WSn<sub>2</sub>S<sub>6</sub> in No. 164
functional: rVV10
unit cell volume (Z = 1): 197.2 Å³

Sr<sub>5</sub>PbTe<sub>6</sub> in No. 162
functional: HSE06
volume of the conventional unit cell (Z = 1): 451.1 Å³